crystal	space group	case	method	remark	result
Fm-3m Pt(100) on P4/nmm BaHfN2(001)	-	-	r²SCAN+rVV10 with HSE06 band edges	this method failed a lab check: a barrier's change between two metals on one substrate	electron barrier 0.821 eV; hole barrier 1.32 eV
orthorhombic Co2 Cu1 F8 Sr1	Cmmm	(0 1 0) surface, t_film = 7.2 Å	HSE06 hybrid DFT	-	magnetic moment 0.58 μB per atom
trigonal Mg3 S2 Se4 Sn3	P-3m1	-	MS-B86bl	doubtful: it includes the strain energy of another functional's geometry	formation energy -0.79 eV per atom
tetragonal Nb1 Sb1 Ta2	P4_2/mmc	neutral Nb_{Ta}, 32-atom supercell, elemental reference states	MS-PBEl	doubtful: it includes the strain energy of another functional's geometry	formation energy -0.28 eV
Fm-3m Pt(100)/I4/mmm Ba2SnO4(001) interface	-	-	r²SCAN+rVV10	this method failed a lab check: work of separation	work of separation 1.22 J/m²
tetragonal Ni2 Ru1 Ta2	P4/mbm	-	r2SCAN meta-GGA	-	calculated band gap 0.00 eV
tetragonal Hg1 Li1 O4 P1	P-42_1m	-	r2SCAN meta-GGA	signs depend on the cell's orientation	piezoelectric strain coefficient (d14) -6.6 pC/N; piezoelectric strain coefficient (d36) -2.2 pC/N
tetragonal As1 La1 S1	I4/mmm	-	r2SCAN meta-GGA	-	mean Bader charge (La) 1.82 e; mean Bader charge (As) -0.53 e; mean Bader charge (S) -1.28 e
hexagonal ordered W0.75Mo0.25S2	P-6m2	calculated at 600 K	r²SCAN+rVV10	-	median speed (heat carriers along the best direction) 2.6 km/s; median lifetime (heat carriers along the best direction) 38 ps
V4AuC2As	P-6m2	-	r2SCAN meta-GGA	-	volume 12.1 Å³ per atom
stannite-type Cu2CdSnTe4	-	Al_{Sn}	HSE06 hybrid DFT	-	transition level above valence band (0/-1) 0.04 eV; transition level below conduction band (0/-1) 0.67 eV
monoclinic Ag2 Ba3 Sb4	C2/m	+1.5% shear, axes [001] and [010]	PET-MAD-S 1.6 (machine-learned potential)	-	energy relative to the unstrained cell 0.346 meV/atom; shear stress 0.217 GPa
monoclinic Ca1 La2 S4 Sr1	P2/m	-	r²SCAN+rVV10	-	reflectance (450 nm) 9 %; reflectance (550 nm) 14 %; reflectance (633 nm) 8 %; reflectance (650 nm) 8 %
WC-type MoN	-	Sb_{Mo}, 25% Sb substitution	r2SCAN meta-GGA	-	density of states within about 0.4 eV of the Fermi level 0.420 states/eV per atom
orthorhombic Co1 Fe5 Hf6	Immm	(0 0 1) surface, t_film = 6.6 Å	DFT (PBEsol)	-	surface energy 2.49 J/m²
orthorhombic Mn5 Sn1	Cmmm	-	r2SCAN meta-GGA	-	magnetic moment 0.00 μB per atom